Simulation summary

Slack's formula on r2SCAN's elastic constants predicts that MgZn3O4 (Cm) has a lattice thermal conductivity at 300 K by Slack's formula of 3.4 W/(m K).